## cubic IrIn2 (space group Fm-3m, cubic)
PET-OMAD-S (machine-learned potential) results
lowest optical phonon at the zone centre (negative if imaginary): 140.7 cm⁻¹
mean linear thermal expansion coefficient at 300 K: 9.729 10⁻⁶/K
mean Grüneisen parameter at 300 K: 1.706
heat capacity at constant pressure at 300 K: 73.83 J/(mol K)
entropy at 298.15 K: 125.40 J/(mol K)

## tetragonal InAl2Sb3 (space group I-4m2, tetragonal)
DFT-r2SCAN results
lowest optical phonon at the zone centre (negative if imaginary): 50.25 cm⁻¹
mean linear thermal expansion coefficient at 300 K: 4.979 10⁻⁶/K
mean Grüneisen parameter at 300 K: 0.635
heat capacity at constant pressure at 300 K: 139.86 J/(mol K)
entropy at 298.15 K: 215.82 J/(mol K)

## Heusler TiNi2Ga
PET-OMAD-S (machine-learned potential) results
lowest optical phonon at the zone centre (negative if imaginary): 120.0 cm⁻¹
mean linear thermal expansion coefficient at 300 K: 14.38 10⁻⁶/K
mean Grüneisen parameter at 300 K: 2.304
heat capacity at constant pressure at 300 K: 96.52 J/(mol K)
entropy at 298.15 K: 132.20 J/(mol K)

## cubic BeO (space group Pm-3n, cubic)
DFT-PBEsol results
lowest optical phonon at the zone centre (negative if imaginary): 323.1 cm⁻¹
mean linear thermal expansion coefficient at 300 K: 3.835 10⁻⁶/K
mean Grüneisen parameter at 300 K: 0.751
heat capacity at constant pressure at 300 K: 26.94 J/(mol K)
entropy at 298.15 K: 16.350 J/(mol K)
observed: BeO (P63mc): linear thermal expansion coefficient = 7.5 10⁻⁶/K (100% pure), Grüneisen parameter = 1.19 (298 K), heat capacity = 25.56 J/(mol K) (298 K), standard entropy = 13.8 J/(mol K) (298 K)

## orthorhombic NbW (space group Cmme, orthorhombic)
DFT-PBEsol results
lowest optical phonon at the zone centre (negative if imaginary): 99.28 cm⁻¹
mean linear thermal expansion coefficient at 300 K: 5.372 10⁻⁶/K
mean Grüneisen parameter at 300 K: 1.649
heat capacity at constant pressure at 300 K: 48.24 J/(mol K)
entropy at 298.15 K: 63.64 J/(mol K)

## cubic MgZrPdAg (space group F-43m, cubic)
PET-OMAD-S (machine-learned potential) results
lowest optical phonon at the zone centre (negative if imaginary): 85.73 cm⁻¹
mean linear thermal expansion coefficient at 300 K: 14.10 10⁻⁶/K
mean Grüneisen parameter at 300 K: 2.099
heat capacity at constant pressure at 300 K: 97.68 J/(mol K)
entropy at 298.15 K: 154.60 J/(mol K)

## monoclinic KSbO2 (space group C2/c, monoclinic)
DFT-r2SCAN results
lowest optical phonon at the zone centre (negative if imaginary): 67.70 cm⁻¹
mean linear thermal expansion coefficient at 300 K: 29.36 10⁻⁶/K
mean Grüneisen parameter at 300 K: 1.118
heat capacity at constant pressure at 300 K: 86.48 J/(mol K)
entropy at 298.15 K: 111.64 J/(mol K)

## RhPt3 (space group Pmmm)
DFT-PBEsol results
lowest optical phonon at the zone centre (negative if imaginary): 83.64 cm⁻¹
mean linear thermal expansion coefficient at 300 K: 8.039 10⁻⁶/K
mean Grüneisen parameter at 300 K: 2.467
heat capacity at constant pressure at 300 K: 102.44 J/(mol K)
entropy at 298.15 K: 152.72 J/(mol K)

## hexagonal BaSb (space group P-6m2, hexagonal)
DFT-r2SCAN results
lowest optical phonon at the zone centre (negative if imaginary): 79.49 cm⁻¹
mean linear thermal expansion coefficient at 300 K: 13.08 10⁻⁶/K
thermal expansion coefficient across the c axis at 300 K: 12.03 10⁻⁶/K
thermal expansion coefficient along the c axis at 300 K: 15.18 10⁻⁶/K
mean Grüneisen parameter at 300 K: 1.139
heat capacity at constant pressure at 300 K: 49.78 J/(mol K)

## cubic MgSc3N (space group Pm-3m, cubic)
DFT-r2SCAN results
lowest optical phonon at the zone centre (negative if imaginary): 192.0 cm⁻¹
mean linear thermal expansion coefficient at 300 K: 8.199 10⁻⁶/K
mean Grüneisen parameter at 300 K: 1.182
heat capacity at constant pressure at 300 K: 112.85 J/(mol K)
entropy at 298.15 K: 121.35 J/(mol K)

## tetragonal ordered CdS0.25Se0.75 (space group P-4m2, tetragonal)
DFT-PBEsol results
lowest optical phonon at the zone centre (negative if imaginary): 37.92 cm⁻¹
mean linear thermal expansion coefficient at 300 K: 3.927 10⁻⁶/K
mean Grüneisen parameter at 300 K: 0.445
heat capacity at constant pressure at 300 K: 47.76 J/(mol K)
entropy at 298.15 K: 82.74 J/(mol K)

## GaAl5N5P (space group R3)
DFT-r2SCAN results
lowest optical phonon at the zone centre (negative if imaginary): 178.7 cm⁻¹
mean linear thermal expansion coefficient at 300 K: 3.486 10⁻⁶/K
mean Grüneisen parameter at 300 K: 0.781
heat capacity at constant pressure at 300 K: 201.2 J/(mol K)
entropy at 298.15 K: 154.2 J/(mol K)